Al2Cr3Mn (P4mm), (001) slab by RPBE => RPBE adsorption energy of C 0.91 eV
Mn7O12Y (Im-3), (110) slab by RPBE => RPBE adsorption energy of C 4.42 eV
GeNi2Sb (Pmma), (001) slab by RPBE => RPBE adsorption energy of C 3.67 eV, CH3 adsorption energy (RPBE) 0.94 eV, DFT-RPBE adsorption energy of atomic carbon minus that of CH3 2.72 eV